First-principles data

With PET-OMat-S (machine-learned potential), we obtain for a neutral Sr monovacancy in YCa2SrSe4 (P2/m) (relative to the pure elements, supercell of 32 atoms) a formation energy of 1.6 eV.